## Mo7Ti in P4/mmm, No. 123, Nb_Mo center (site 2 of 4), 1 out of 28
r2SCAN+SOC results
ΔE_sub: -0.12 eV

## NiCo14Ir in P4/mmm, No. 123, Au_Co center (site 5 of 5), 1 out of 28
MACE-MPA-0 (machine-learned potential) results
ΔE_sub: 0.88 eV